First-principles data

rhombohedral SrAg8Te6 [R-3]; r²SCAN+rVV10; states at Fermi level with spin-orbit coupling 0.49 per eV per atom
LaMn7O12 [Im-3], at 8 GPa; PET-OMat-S (machine-learned potential); volume 10.4 Å³ per atom
monoclinic BaIrIn [C2/m]; r2SCAN meta-GGA; elastic constant (C11) 60.7 GPa; elastic constant (C12) 34.6 GPa; elastic constant (C13) 20.6 GPa; elastic constant (C22) 120 GPa; elastic constant (C23) 26.1 GPa; elastic constant (C33) 66.9 GPa
cubic WFe4Pd [F-43m]; r²SCAN+SOC; orbital moments (spins along a, W) -0.044 μB; orbital moments (spins along a, Fe) 0.059 μB; orbital moments (spins along a, Pd) 0.002 μB
Cu2MoS4 [P-42m], F on S's site, in the growth that favours it most; r²SCAN+rVV10 with HSE06 band edges; formation energy with Fermi level at valence band top (charge +1) 0.54 eV; formation energy with Fermi level at valence band top (charge 0) 1.51 eV; formation energy with Fermi level at valence band top (charge -1) 3.52 eV
trigonal ZrAl4C4 [P-3m1]; r2SCAN meta-GGA; bulk modulus 185 GPa
monoclinic PdAu5Ga4 [C2/m]; r2SCAN meta-GGA; volume 18.1 Å³ per atom
monoclinic Sc2(SeO3)(SeO4)(TeO3) [P21/c], at 300 K; r2SCAN meta-GGA; cubic forces at classical thermal displacements percent of harmonic 16; four phonon percent of heat carrying phonons scattering 31; tunnelling percent of conductivity 49
hexagonal Sc6CoTe2 [P-62m]; r2SCAN meta-GGA; volume 21.7 Å³ per atom
non-crystalline IGTO (Sn:In:Ga = 60:26:14); r²SCAN with HSE06's shift (remark: a learned potential made the glass); refractive index at 633 nm 2.067
WMo3 [Cmcm]; r2SCAN meta-GGA; reflectance (450 nm) 60 %; reflectance (550 nm) 58 %; reflectance (633 nm) 58 %; reflectance (650 nm) 58 %
rhombohedral Cr4SbSe8 [R-3m]; PBEsol+DMFT; largest lasting moment of a d shell in the paramagnet 3.354 μB; largest instantaneous moment of a d shell 3.575 μB
orthorhombic InTiMo2O6 [Amm2]; r²SCAN0; volume 14.3 Å³ per atom
orthorhombic Mn3F10 [Cmmm]; r²SCAN+U (remark: the magnetic order is undecided); largest atomic moment 3.67 μB; magnetisation 0.76 T; size of the spin polarisation at Fermi level 100 %; lead of parallel spins over the best other order 0.0 meV per magnetic atom
LaY7Cr8Te8O48 [P-1]; r²SCAN+U; volume 12.4 Å³ per atom
Ba2Sr2Bi2O [I4/mmm]; r²SCAN+rVV10; volume 34.6 Å³ per atom
Sc2GeN [P63/mmc]; HSE06 hybrid DFT; calculated band gap 0.00 eV
orthorhombic Ba4NiTaO8 [Cmmm]; SevenNet-0 (machine-learned potential); volume 16.4 Å³ per atom
tetragonal VPt9In2 [P4/mmm]; r2SCAN meta-GGA; shear modulus 78.9 GPa; Young's modulus 212 GPa; Poisson ratio 0.35; density 18 g/cm³; hydrostatic bulk modulus 229 GPa; universal anisotropy index 0.22
triclinic LiPdCl4 [P-1]; r²SCAN+rVV10; bulk over shear modulus 1.81; longitudinal sound speed 3.40 km/s; transverse sound speed 1.92 km/s; mean sound speed 2.13 km/s; Debye temperature 231 K; minimum lattice thermal conductivity 0.53 W/(m K)
orthorhombic CaBi2NpO8 [Cmmm]; r2SCAN meta-GGA; states at Fermi level with spin-orbit coupling 0.14 per eV per atom
PbZr0.75Ti0.25O3/Sr0.5Pb0.5Hf0.75Ti0.25O3, coherently strained to (001)-oriented Sr0.5Pb0.5Hf0.75Ti0.25O3; a dielectric-dependent hybrid+SOC; hole barrier from the first layer into the second 0.0253 eV; calculated first layer's gap 3.27 eV; calculated second layer's gap 3.54 eV
MnRh2Ir [I4/mmm]; r2SCAN meta-GGA; mean Bader basin volume (Mn) 9.6 Å³; mean Bader basin volume (Rh) 14.5 Å³; mean Bader basin volume (Ir) 16.7 Å³
R-3c TeO3(10-11)/P213 RuSi(100) interface; r²SCAN+rVV10; work of separation 3.93 J/m²; shortest distance across 1.63 Å; interface dipole 1.18 eV
Cd2Au2O7 [Fd-3m]; HSE06 hybrid DFT; calculated band gap 1.33 eV
MgAl2O4 spinel [Fd-3m], mobile electrons; r²SCAN+SOC; Seebeck coefficient at 300 K (doping 1e+18 per cm³) -374 μV/K; Seebeck coefficient at 300 K (doping 1e+19 per cm³) -186 μV/K; Seebeck coefficient at 300 K (doping 1e+20 per cm³) -55 μV/K
MgAg2ZrSe4 [I-4]; r2SCAN meta-GGA; volume 27.4 Å³ per atom
cubic Ni2GeS4 [Fd-3m]; r²SCAN+SOC; density of states within about 0.4 eV of the Fermi level 0.701 states/eV per atom
monoclinic MnSbTe4 [C2/m]; r²SCAN+SOC; orbital moments (spins along [0.56 0 1], Mn) 0.064 μB; orbital moments (spins along b, Mn) 0.057 μB
orthorhombic Ru3CuGa4 [Pmmm]; r2SCAN meta-GGA; electrons per atom (filled shells, Ru 4d) 7.5; band centre from the Fermi level (filled shells, Ru 4d) -2.43 eV; electrons per atom (filled shells, Cu 3d) 9.7; band centre from the Fermi level (filled shells, Cu 3d) -3.78 eV; electrons per atom (filled shells, Ga 4s) 1.0; band centre from the Fermi level (filled shells, Ga 4s) -7.71 eV
BaInGe [P3m1], (11-20) surface, 4.6 Å film; DFT (PBEsol); surface energy 0.70 J/m²
HfIr3/InAlAs2(110) Schottky junction; r²SCAN with HSE06 band edges (remark: this method failed its lab check); electron barrier 0.57 eV; hole barrier 0.79 eV